Calculated properties

Compound, Space group, Theory, Total magnetic moment [μB/formula unit]
NiFe, R-3m, PBEsol, 3.12
AmCl3, P63/m, LDA+U, 6.0
ICl, P21/c, HSE06+D3, 0.00
Mg3Ca2H2Si2O8, P21/c, r2SCAN, 0.00